First-principles data

r2SCAN+rVV10 run on Li2BaSi (Pmmn) finished: conventional cell volume = 195.6 Å³, number of formula units Z = 2